Simulation summary

At the r2SCAN+rVV10 level, AgAuAl2Te4 (I-4) (at 300 K) shows a frequency below which phonons contribute 50% of κL of 32 1/cm and a frequency below which phonons contribute 90% of κL of 87 1/cm.
At the r2SCAN level, Ca2AgAl (P21/m) shows a product of resistivity and electron mean free path along the least favourable axis of 39.9 ×10⁻¹⁶ Ω m².
At the HSE06 level, Ca2ZnAsP (Cmc21) shows a calculated band gap of 1.6 eV.
According to r2SCAN+rVV10, Ca4YSe5 (I4/m) has a product of resistivity and electron mean free path along the least favourable axis of 39.3 ×10⁻¹⁶ Ω m².
According to r2SCAN+rVV10, boron phosphide (110) (F-43m)/boron nitride (110) (F-43m) has a work of separation of 1.04 J/m2, a shortest interatomic distance across the interface of 1.70 Å and an interface dipole potential of 0.341 eV.
According to PBEsol, Ag3Sc2Au2Zn (P-4m2) has an atomic volume of 17 Å³ per atom.
According to r2SCAN, trippkeite (copper(II) metaarsenite) (T/K = 300) has a median velocity of phonons carrying heat along the best-conducting direction of 2.4 km/s and a median relaxation time of heat-carrying phonons along the highest-κ direction of 1.2 ps.
According to r2SCAN+rVV10, LiLaBi (P63/mmc) has an imaginary dielectric function ε2 (interband only) at 0.5 eV of 21, an imaginary dielectric function ε2 (interband only) at 0.75 eV of 21, an imaginary dielectric function ε2 (interband only) at 1 eV of 20, an imaginary dielectric function ε2 (interband only) at 1.25 eV of 15, an imaginary dielectric function ε2 (interband only) at 1.5 eV of 7.0 and an imaginary dielectric function ε2 (interband only) at 2 eV of 8.1.
According to r2SCAN+rVV10, BaTa3Se6 (P63/mcm) has a principal EFG component Vzz at the Ba site of -13.3 ×10²¹ V/m², a Ba quadrupolar asymmetry parameter ηQ of 0.00, an abs(CQ) for Ba of 75.7 MHz, a highest pure quadrupole resonance frequency of barium of 37.8 MHz, a principal EFG component Vzz at the Se site of -3.39 ×10²¹ V/m² and a Se quadrupolar asymmetry parameter ηQ of 0.48.
At the vdW-DF2 level, chalcopyrite ZGP (I-42d) (biaxially strained by -1.5% in the (110) plane, cell otherwise fixed) shows an electron band mass of 0.06 mₑ.
At the r2SCAN level, Sr2CrPt4Ge3 (P-4m2) shows a D(EF) of 0.43 per eV per atom.
According to r2SCAN, moskvinite-(Y) (KNa2YSi6O15) (T/K = 600) has a frequency below which phonons contribute 50% of κL of 53 1/cm.
According to r2SCAN+rVV10 with HSE06 band edges, the point defect O_As in Ca8AsP3I4 (R-3m) (at the chemical potential limit most favorable to the defect) (remark: further charges may be stable) has a defect formation enthalpy with the Fermi energy at midgap of 0.78 eV.
At the HSE06 level, BiCoSbO6 (P42nm) shows a calculated minimum direct band gap of 0.49 eV.
According to r2SCAN + SOC, beta-indium monoselenide (remark: The undoped crystal's own electrons and holes change the coefficient by 10 μV/K or more up to 10¹⁸ per cm³ at 900 K, and the second set's often at heavier doping and lower temperature too. Those values hang on the gap, and on giving electrons and holes the same relaxation time. r2SCAN usually makes a gap too narrow. HSE06 gives these bands a gap of 1.18 eV) has an intrinsic S at 600 K of -319 μV/K and an intrinsic S at 900 K of -233 μV/K.
According to r2SCAN, Ta2V3Rh (P63/mmc) has a L* of 82, an a* (CIELAB colour) of -1, a b* coordinate in CIELAB colour space of 0.00 and a chroma C* of 1.
At the r2SCAN+rVV10 level, Ba3PbUS6 (R-3c) shows a nearest-neighbour U–S distance of 2.70 Å, a nearest-neighbour Pb–S distance of 3.01 Å and a nearest-neighbour Ba–S distance of 3.17 Å.
At the r2SCAN+rVV10 with HSE06 band edges level, the point defect Er_Sb in SbAs3Se6 (P21/m) (at the chemical potential limit most favorable to the defect) shows a charge-state +2 formation energy (EF at the VB maximum) of 0.19 eV and a charge-state 0 formation energy (EF at the VB maximum) of 0.41 eV.
According to r2SCAN+rVV10, TeSe3O (P1) has a Te 5s PDOS per atom integrated over occupied states of 1.6, a DOS-weighted average of E − E_VBM over occupied Te 5s states of -10.33 eV, a Te 5p PDOS per atom integrated over occupied states of 2.5, a DOS-weighted average of E − E_VBM over occupied Te 5p states of -4.22 eV, a Se 4p PDOS per atom integrated over occupied states of 4.0 and a DOS-weighted average of E − E_VBM over occupied Se 4p states of -2.41 eV.
According to r2SCAN, Li2Mg6Au (P-3m1) has a D(EF) of 0.29 per eV per atom.
At the HSE06 level, CaHf2Ir2(100) surface (I4/mmm) (slab thickness = 4.4 Å) (remark: doubtful) shows an electronic density of states near the Fermi level (within about 0.2 eV) of 0.702 states/eV per atom.
According to r2SCAN, amorphous Ta58Ti35Nb7 oxide (remark: a learned potential made the glass) has a static relative permittivity εr of 23.201.
According to r2SCAN shifted to the HSE06 gap, YbTaO4 (C2/c) has a long-wavelength refractive index of 1.95, a high-frequency dielectric constant of 3.78, an index of refraction at 589 nm of 1.97, a Δn (long-wavelength limit) of 0.068, a birefringence at a wavelength of 589 nm of 0.071 and an Abbe number Vd of 60.
According to r2SCAN, Ni3InSnS2 (R-3m) has a N(EF) including spin-orbit coupling of 0.43 per eV per atom.